[r2SCAN+rVV10] Os1 P3 Ru2 Ti3 (Pnma), (120) surface plane: surface energy γ = 2.4 J m-2
[r2SCAN meta-GGA] Ir2 Ni4 O16 Pd1 Pt1 (Cmm2), (010) surface plane: surface energy γ = 0.7 J m-2
[r2SCAN meta-GGA] Ca1 Ga6 Y2 (P6/mmm), (10-11) surface plane: surface energy γ = 1.2 J m-2
[r2SCAN meta-GGA] Al1 Bi2 Rh3 (P-62m), (21-31) surface plane: surface energy γ = 0.8 J m-2
[r2SCAN meta-GGA] magnesium silicon arsenide (MgSiAs2) (C222), (710) surface plane (remark: may be polar): surface energy γ = 0.7 J m-2
[BEEF-vdW] Ca1 P1 Zn1 (C2/m), (110) surface plane, 3.7 Å thick film (remark: doubtful: it includes the strain energy of another functional's geometry): surface energy γ = 0.8 J m-2
[r2SCAN+rVV10] tetragonal platinous oxide, (101) surface plane: surface energy γ = 1.4 J m-2
[r2SCAN meta-GGA] Ag2 Ga3 La1 (P6/mmm), (21-31) surface plane: surface energy γ = 0.9 J m-2
[r2SCAN meta-GGA] B7 Fe2 (Pbam), (100) surface plane, terminated by FeB3 over 2 B: surface energy γ = 3.5 J m-2
[r2SCAN meta-GGA] F6 Fr2 Rb1 Sc1 (Fm-3m), (111) surface plane: surface energy γ = 0.3 J m-2
[PET-MAD-S 1.6 (machine-learned potential)] As2 Cu1 Y2 (P63/mmc), (11-20) surface plane, 6.1 Å thick film: surface energy γ = 1.3 J m-2
[r2SCAN meta-GGA] Ca2YIr4Ge4 (I-42m), (112) surface: surface energy γ = 1.4 J m-2
[r2SCAN meta-GGA] Ba2RhH6 (Fm-3m), (551) surface: surface energy γ = 0.6 J m-2
[r2SCAN meta-GGA] Cd1 O6 Pb1 U1 (Cmmm), (100) surface plane: surface energy γ = 0.4 J m-2
[r2SCAN meta-GGA] BaB4O7 (Pnma), (101) surface, ending in B2O3 over BaO2: surface energy γ = 0.6 J m-2
[r2SCAN meta-GGA] Ag5 Cd5 Sr2 (Pmmm), (120) surface plane: surface energy γ = 0.8 J m-2
[r2SCAN meta-GGA] rock salt titanium(IV) carbide (Fm-3m), (111) surface plane, terminated by a half layer of Ti over C: surface energy γ = 4.6 J m-2; vs expt.: TiC (Fm-3m): mean surface energy = 1.19 J/m² (polycrystal)
[r2SCAN meta-GGA] Pd1 Ti8 Zn3 (P4/mmm), (100) surface plane, terminated by a half layer of Ti4Zn2 over Ti4PdZn: surface energy γ = 2.2 J m-2
[r2SCAN meta-GGA] Bi1 Rh1 Sm1 (Pnma), (101) surface plane: surface energy γ = 0.9 J m-2
[r2SCAN+rVV10] F1 H2 Nd1 O2 (P21/m), (20-1) surface plane: surface energy γ = 0.7 J m-2
[r2SCAN meta-GGA] tetragonal Sr2ZnMoO6, (101) surface plane: surface energy γ = 1.0 J m-2
[r2SCAN+rVV10] Bi2 In1 Te1 (P4/mmm), (001) surface plane: surface energy γ = 0.4 J m-2
[GGA-PBEsol] In2 Se5 (I4/m), (100) surface plane, 3.6 Å thick film: surface energy γ = 0.4 J m-2
[r2SCAN meta-GGA] C3 Nb1 Sn1 Y1 Zr2 (P63mc), (0001) surface plane: surface energy γ = 1.6 J m-2